When Hf_{i} in orthorhombic-II HfO2 is calculated with DFT-HSE06, the (+3/+4) CTL above the VBM is 2.73 eV, the (+3/+4) CTL below the CBM is 2.25 eV, the (+2/+3) CTL above the VBM is 2.95 eV and the (+2/+3) CTL below the CBM is 2.03 eV.